Calculated properties

DFT-LDA run on Na2GeMoN4 (space group #82) finished: conventional cell volume = 218.8 Å³, number of atoms in the cell = 16, volume per atom = 13.68 Å³
r²SCAN+rVV10 run on KAuO (space group #63) finished: unit cell volume (12 atoms) = 247.1 Å³
PET-OMat-S (machine-learned potential) run on ZrTa7 (space group #123) finished: volume of the unit cell = 150.0 Å³, number of formula units Z = 1
MACE-MPA-0 (machine-learned potential) run on Hf3TiAu4 (space group #42) finished: conventional cell volume = 608.2 Å³, number of formula units Z = 4, volume per atom = 19.01 Å³
PET-OMat-S (machine-learned potential) run on Mg2HgZn3Te6 (space group P3m1) finished: unit cell volume = 388.8 Å³, number of atoms in the cell = 12, volume per atom = 32.40 Å³
r²SCAN+rVV10 run on Na8Au2Te5Cl30 (space group #2) finished: unit cell volume = 1202 Å³, number of formula units Z = 1
rVV10 run on MgVBr4 (space group #10) finished: conventional cell volume = 157.5 Å³, number of atoms in the cell = 6
GGA-PBEsol run on Ta2Nb3As5 (space group #12) finished: volume of the conventional unit cell (20 atoms) = 366.6 Å³
PBEsol+D4 run on C3H3BrO2 (space group #36) finished: unit-cell volume = 417.4 Å³, number of atoms in the cell = 36, volume per atom = 11.59 Å³
PBE+D3(BJ) run on NbSnS2Se2 (space group P3m1) finished: conventional cell volume (Z = 1) = 127.6 Å³, volume per atom = 21.26 Å³
r²SCAN run on RbKF3 (space group #74) finished: cell volume (20 atoms) = 427.8 Å³
MACE-MPA-0 (machine-learned potential) run on Mg3S2Se (space group #119) finished: volume of the conventional unit cell (12 atoms) = 295.4 Å³, volume per atom = 24.62 Å³